Simulation summary

We ran HSE06 on a Ge–As defect pair (GeSi–AsSi) in Si (remark: shallow levels aren't counted) and found that its only stable charge is 1 e.
We ran HSE06 on a vacancy–Nb defect pair (VS–NbW) in tungstenite (WS₂) in P6₃/mmc, #194 (remark: shallow levels aren't counted) and found that its only stable charge is -1 e.